Calculated properties

With DFT (r2SCAN), we obtain for W-Hf-Ni-Si glass (11 at.% Hf, 8 at.% Ni and 6 at.% Si, balance W) (remark: a learned potential made the glass; some cells are partly ordered) an electronic density of states at the Fermi energy of 0.68 per eV per atom and a bare electronic specific heat coefficient of 1.9 ×10⁻⁴ k_B/K per atom.
With DFT (r2SCAN), we obtain for intermetallic Sm11Ni4In9 in #65 a DOS at EF of 0.54 per eV per atom, a γ_band of 30.5 mJ/(mol K²) and a crystal density of 8.17 g/cm³.
Calculations on the rubidium copper nickel chloride Rb3Cu2NiCl9 in #164 with r2SCAN+U yield a DOS at EF of 0.15 per eV per atom, a γ_band of 5.4 mJ/(mol K²) and a crystal density of 3.66 g/cm³.
With DFT (r2SCAN), we obtain for Ni-Si glass (34 at.% Si, balance Ni) (remark: a learned potential made the glass) an electronic density of states at the Fermi energy of 0.44 per eV per atom and a bare electronic specific heat coefficient of 1.2 ×10⁻⁴ k_B/K per atom.
Calculations on Mo-Y-Zr-Al glass (20 at.% Y, 17 at.% Zr and 12 at.% Al, balance Mo) with DFT (r2SCAN) (remark: a learned potential made the glass) yield an electronic density of states at the Fermi energy of 0.84 per eV per atom and a bare electronic specific heat coefficient of 2.4 ×10⁻⁴ k_B/K per atom.
With DFT (r2SCAN), we obtain for Zr-Ni-Cu glass (21 at.% Ni and 17 at.% Cu, balance Zr) (remark: a learned potential made the glass) an electronic density of states at the Fermi energy of 0.94 per eV per atom and a bare electronic specific heat coefficient of 2.6 ×10⁻⁴ k_B/K per atom.
With DFT (r2SCAN), we obtain for the samarium cobalt boride SmCo4B4 in #86 a DOS at EF of 0.40 per eV per atom, a γ_band of 8.37 mJ/(mol K²), a crystal density of 7.77 g/cm³ and a total magnetic moment without the 4f contribution of 0.00 μB per formula unit.
Calculations on amorphous Ni54Ti27Zr19 with DFT (r2SCAN) (remark: a learned potential made the glass) yield an electronic density of states at the Fermi energy of 0.84 per eV per atom and a bare electronic specific heat coefficient of 2.4 ×10⁻⁴ k_B/K per atom.